## Sc2RhZn (No. 225)
DFT (r2SCAN) results
formation energy relative to the convex hull: 39 meV atom⁻¹
cohesive energy: 4.44 eV/atom
electronic DOS g(E_F): 0.56 per eV per atom
bare Sommerfeld coefficient: 5.24 mJ/(mol K²)
volumetric mass density: 6.14 g/cc

## V2O5 (vanadium pentoxide) (No. 62)
r2SCAN+rVV10 results
C_V,m at 50 K: 29.4 J/(mol K)
C_V,m at 100 K: 60.9 J/(mol K)
C_V,m at 200 K: 100.1 J/(mol K)
C_V,m at 298 K: 123.2 J/(mol K)
C_V,m at 600 K: 155.4 J/(mol K)
C_V,m at 1000 K: 166.6 J/(mol K)
experimental value: V2O5 (Pmmn): heat capacity 130 J/(mol K) (298 K)

## Sc2NiGe2 (No. 12)
DFT (r2SCAN) results
formation energy relative to the convex hull: 13 meV atom⁻¹
cohesive energy: 4.95 eV/atom
electronic DOS g(E_F): 0.49 per eV per atom
bare Sommerfeld coefficient: 5.80 mJ/(mol K²)
volumetric mass density: 5.75 g/cc

## melt-quenched amorphous lanthanum hafnium tantalum oxide (Hf/(La+Hf+Ta) = 0.25, Ta/(La+Hf+Ta) = 0.08)
r2SCAN+rVV10 results
remark: a learned potential made the glass
phonon entropy S_ph (T = 300 K): 2.95 k_B per atom
zero-point energy per atom: 55.4 meV atom⁻¹

## Re3Co (No. 194)
PBEsol+DMFT results
coefficient of the T-linear term in the electronic heat capacity: 12.552 mJ/(mol K²)

## KErS2 (R-3m)
r2SCAN+rVV10 results
entropy of lattice vibrations at 50 K: 12.8 J/(mol K)
entropy of lattice vibrations at 100 K: 42.8 J/(mol K)
entropy of lattice vibrations at 200 K: 94.8 J/(mol K)
entropy of lattice vibrations at 298 K: 130.8 J/(mol K)
entropy of lattice vibrations at 600 K: 198.0 J/(mol K)
entropy of lattice vibrations at 1000 K: 248.4 J/(mol K)

## RhAs2 (rhodium diarsenide) (No. 14)
DFT-PBEsol results
lowest optical phonon frequency at Γ (imaginary shown as negative): 98.57 1/cm
isotropically averaged linear thermal expansion coefficient (TEC) at room temperature: 6.684 ×10⁻⁶ K⁻¹
Grüneisen coefficient at a temperature of 300 K: 1.368
isobaric heat capacity C_p at room temperature: 69.33 J/(mol K)
S(298.15 K): 83.58 J/(mol K)

## BaMgGa3 (I-4m2)
DFT (r2SCAN) results
formation energy relative to the convex hull: 0.0 meV atom⁻¹
cohesive energy: 2.91 eV/atom
electronic DOS g(E_F): 0.37 per eV per atom
bare Sommerfeld coefficient: 4.30 mJ/(mol K²)
volumetric mass density: 5.20 g/cc

## Zr3GeC2 (No. 194)
DFT (r2SCAN) results
formation energy relative to the convex hull: 0.0 meV atom⁻¹
cohesive energy: 7.00 eV/atom
electronic DOS g(E_F): 0.26 per eV per atom
bare Sommerfeld coefficient: 3.72 mJ/(mol K²)
volumetric mass density: 6.64 g/cc

## YInSe3 (No. 156)
r2SCAN+rVV10 results
entropy of lattice vibrations at 50 K: 30.0 J/(mol K)
entropy of lattice vibrations at 100 K: 78.0 J/(mol K)
entropy of lattice vibrations at 200 K: 149.5 J/(mol K)
entropy of lattice vibrations at 298 K: 196.0 J/(mol K)
entropy of lattice vibrations at 600 K: 281.0 J/(mol K)
entropy of lattice vibrations at 1000 K: 344.5 J/(mol K)

## LaHfAuAs3 (No. 11)
DFT (r2SCAN) results
formation energy relative to the convex hull: 40 meV atom⁻¹
cohesive energy: 4.71 eV/atom
electronic DOS g(E_F): 0.33 per eV per atom
bare Sommerfeld coefficient: 4.62 mJ/(mol K²)
volumetric mass density: 8.89 g/cc
energy of formation including the spin-orbit interaction: -1.000 eV/atom

## TiCr2AlC2 (chromium titanium aluminum carbide) (No. 194)
PBEsol+DMFT results
coefficient of the T-linear term in the electronic heat capacity: 24.282 mJ/(mol K²)